First-principles data

Within PET-OMat-S+D3(BJ) (machine-learned potential), scandium indium gallium nitride (ScInGaN3) (P3m1, #156) is found to have a volume of the conventional unit cell (6 atoms) of 66.96 Å³.

Within MS0, the Ta-Nb-W compound Ta4NbW (C2/m, #12) is found to have a volume of the unit cell of 206.2 Å³, a number of formula units Z of 2 and a volume per atom of 17.18 Å³.

Within hybrid DFT (HSE06), strontium manganese tin oxide (Sr2MnSnO6) (I4/m, #87) is found to have a unit cell volume (20 atoms) of 239.7 Å³.

WMo2S6 (Cm) was studied in PET-OMAD-S+D3(BJ) (machine-learned potential), where its volume of the unit cell (18 atoms) equals 293.0 Å³.

Within DFT (PBEsol), NaLaSi4 (Pmmm) is found to have a unit cell volume (Z = 1) of 124.3 Å³ and a volume per atom of 20.71 Å³.

Within DFT (PBEsol), Al2Ga2PSb3 (Pmm2, #25) is found to have a unit-cell volume (8 atoms) of 212.3 Å³.

Within PBE+U, vanadium chromium manganese oxide (V2CrMnO6) (P21/m, #11) is found to have a cell volume V of 207.6 Å³, a number of formula units Z of 2 and a volume per atom of 10.38 Å³.

KIBr (C2/m) was studied in DFT (PBEsol), where its conventional cell volume equals 540.3 Å³ and its number of formula units Z equals 4.

the Zr-Ru-Rh-Zn compound ZrRuRhZn (Pmmm, #47) was studied in DFT (r2SCAN), where its volume of the conventional unit cell (4 atoms) equals 60.76 Å³.

magnesium rhodium iridium oxide (MgRhIr2O8) (Immm, #71) was studied in DFT (r2SCAN), where its conventional cell volume equals 508.3 Å³ and its number of atoms in the cell equals 48.

palladium selenide (Pd5Se) (P-1, #2) was studied in hybrid DFT (HSE06), where its cell volume equals 91.75 Å³ and its number of atoms in the cell equals 6.

zinc-blende CdSe (F-43m) was studied in mBEEF, where its conventional cell volume equals 234.4 Å³, its number of atoms in the cell equals 8 and its volume per atom equals 29.30 Å³.

BaMn2Sn2 (I4/mmm) was studied in DFT (PBEsol), where its unit cell volume (Z = 2) equals 243.7 Å³.

Zn2Ge2P3Bi (C2, #5) was studied in hybrid DFT (HSE06), where its volume of the unit cell (16 atoms) equals 359.5 Å³.

molybdenum tin selenide (MoSnSe4) (Pmmn, #59) was studied in rev-vdW-DF2, where its cell volume equals 283.3 Å³, its number of formula units Z equals 2 and its volume per atom equals 23.61 Å³.

Within DFT (r2SCAN), RuTcO4 (P21) is found to have a cell volume (12 atoms) of 126.1 Å³ and a volume per atom of 10.51 Å³.

thortveitite-type Mn2P2O7 (C2/m, #12) was studied in DFT (PBE), where its volume of the unit cell (Z = 2) equals 260.8 Å³.

Within MACE-MPA-0 (machine-learned potential), CuMgPCl (I-4m2, #119) is found to have a unit cell volume of 305.9 Å³ and a number of atoms in the cell of 16.

Within DFT (PBEsol), wurtzite GaP (P63mc, #186) is found to have a volume of the unit cell of 80.33 Å³ and a number of formula units Z of 2.

Within DFT (r2SCAN), rubidium beryllium fluoride (RbBe2F5) (C2, #5) is found to have a cell volume V of 224.7 Å³ and a number of formula units Z of 2.

TiSi2C3 (R3m, #160) was studied in DFT (PBE), where its cell volume V (hexagonal axes, 18 atoms) equals 204.8 Å³ and its volume per atom equals 11.38 Å³.

tin arsenide (Sn5As6) (R3m, #160) was studied in DFT (r2SCAN), where its cell volume V (hexagonal axes, 33 atoms) equals 830.3 Å³ and its volume per atom equals 25.16 Å³.

SnGeSeTe (Pm, #6) was studied in r2SCAN+rVV10, where its volume of the unit cell equals 222.8 Å³ and its number of formula units Z equals 2.

GeScInTe4 (I-4m2, #119) was studied in MACE-MPA-0 (machine-learned potential), where its conventional cell volume equals 430.8 Å³ and its number of atoms in the cell equals 14.

Within revPBE, Ga4Pb4GeS12 (P-421c, #114) is found to have a conventional cell volume of 1125 Å³ and a number of formula units Z of 2.

Within N12, lanthanum copper antimonide (LaCuSb) (P63/mmc, #194) is found to have a unit-cell volume of 141.4 Å³ and a number of atoms in the cell of 6.

Within PET-OMAD-S (machine-learned potential), the Al-Ag compound AlAg (Pm-3m, #221) is found to have a conventional cell volume (2 atoms) of 32.22 Å³ and a volume per atom of 16.11 Å³.

Within DFT (r2SCAN), Ti2MoN3 (R-3m) is found to have a unit cell volume (hexagonal axes, Z = 6) of 348.1 Å³.

Within DFT (r2SCAN), lanthanum nickel germanide (LaNi2Ge2) (I4/mmm, #139) is found to have a volume of the conventional unit cell of 173.0 Å³ and a number of atoms in the cell of 10.

Within DFT (r2SCAN), Cs2K2Ge4Ta2O15 (C2, #5) is found to have a volume of the conventional unit cell of 842.5 Å³ and a number of atoms in the cell of 50.

Within r2SCAN+U+rVV10, manganese tin chloride (MnSn2Cl6) (P42/mnm, #136) is found to have a volume of the conventional unit cell (18 atoms) of 506.0 Å³ and a volume per atom of 28.11 Å³.

Within hybrid DFT (HSE06), Sc2HgSeTe3 (P1, #1) is found to have a unit cell volume of 249.3 Å³, a number of atoms in the cell of 7 and a volume per atom of 35.61 Å³.